DFT-PBEsol gives NaNbN2 (R-3m) a unit cell volume (hexagonal axes) of 141.4 Å³, a number of formula units Z of 3 and a volume per atom of 11.78 Å³.

hybrid DFT (HSE06) predicts that In6P3NSb2 (#156) has a cell volume of 320.7 Å³ and a number of atoms in the cell of 12.

r2SCAN+rVV10 predicts that HfW2O8 (C2/c) has a unit cell volume (44 atoms) of 553.1 Å³.

r2SCAN+D3(BJ)-ATM gives ScGaO3 (#155) a cell volume V (hexagonal axes) of 318.2 Å³ and a number of formula units Z of 6.

PET-MAD-S 1.6 (machine-learned potential) predicts that Cd3In (#71) has a unit cell volume (Z = 2) of 187.0 Å³.

DFT (r2SCAN) predicts that Ti3MnSb2 (#129) has a unit-cell volume of 230.2 Å³ and a number of formula units Z of 2.

rVV10 predicts that HgAsP (P3m1) has a conventional cell volume of 78.78 Å³ and a number of formula units Z of 1.

DFT-PBE predicts that B2 CaPd has a unit cell volume of 44.26 Å³, a number of atoms in the cell of 2 and a volume per atom of 22.13 Å³.

r2SCANh gives Ba8Pt8Te8SO47 (#1) a unit cell volume of 1116 Å³ and a number of atoms in the cell of 72.

r2SCAN+rVV10 predicts that BiCuSe2 (#156) has a volume of the unit cell (4 atoms) of 96.48 Å³ and a volume per atom of 24.12 Å³.

DFT (r2SCAN) predicts that zinc blende indium antimonide has a cell volume of 281.7 Å³ and a number of formula units Z of 4.

DFT-PBEsol predicts that macedonite (PTO) has a cell volume V of 62.93 Å³ and a number of atoms in the cell of 5.

DFT (r2SCAN) predicts that LaScAu4Zn2 (#166) has a cell volume V (hexagonal axes) of 478.1 Å³ and a number of atoms in the cell of 24.

DFT-PBEsol predicts that Pt10SnPb (#47) has a unit cell volume (12 atoms) of 191.6 Å³ and a volume per atom of 15.97 Å³.

optB88-vdW gives gamma-GeTe (Pnma) a unit-cell volume (8 atoms) of 234.9 Å³ and a volume per atom of 29.37 Å³.

DFT-PBEsol gives CoGa2 (#123) a volume of the conventional unit cell of 44.04 Å³ and a number of formula units Z of 1.

DFT-PBEsol gives vacancy-ordered double perovskite cesium hafnium bromide (#225) a unit cell volume (36 atoms) of 1252 Å³.

DFT (r2SCAN) predicts that Mg2CdS3 (#36) has a unit-cell volume (24 atoms) of 564.7 Å³ and a volume per atom of 23.53 Å³.

MS0 gives TiP4 (C2/c) a unit-cell volume of 343.9 Å³ and a number of formula units Z of 4.

DFT (r2SCAN) predicts that ScMn6Sn7 (#8) has a cell volume (Z = 2) of 561.7 Å³.

DFT (r2SCAN) gives CsIrS2 (#164) a volume of the unit cell (Z = 1) of 91.13 Å³ and a volume per atom of 22.78 Å³.

DFT (r2SCAN) gives Be3Hg2ZnS6 (P3m1) a unit cell volume (12 atoms) of 224.5 Å³ and a volume per atom of 18.71 Å³.

DFT (r2SCAN) gives Sc3AlC4 (#71) a unit cell volume (Z = 2) of 185.0 Å³ and a volume per atom of 11.56 Å³.

DFT (r2SCAN) gives Sr2AuO2F (#166) a volume of the unit cell (hexagonal axes) of 345.2 Å³ and a number of formula units Z of 3.

MEAM (force field) gives bcc platinum a cell volume of 29.43 Å³, a number of atoms in the cell of 2 and a volume per atom of 14.72 Å³.

DFT (r2SCAN) gives MgZn2P2 (#115) a volume of the conventional unit cell of 97.30 Å³ and a number of atoms in the cell of 5.

DFT-PBEsol predicts that Ga2CS (#194) has a unit-cell volume of 103.7 Å³ and a number of formula units Z of 2.

DFT (r2SCAN) gives Pt5P5HS5Cl2 (Cc) a volume of the unit cell of 1489 Å³ and a number of atoms in the cell of 72.

DFT (r2SCAN) predicts that CaY5 (#123) has a unit-cell volume of 209.7 Å³ and a number of atoms in the cell of 6.

SevenNet-l3i5 (machine-learned potential) gives MgNi2Si (#194) a unit cell volume of 106.8 Å³ and a number of atoms in the cell of 8.

DFT (r2SCAN) gives Ti4SiC2S (#187) a cell volume V (Z = 1) of 101.4 Å³.

r2SCAN+rVV10 predicts that Ba2SbF7 (P21/c) has a unit cell volume (40 atoms) of 644.4 Å³.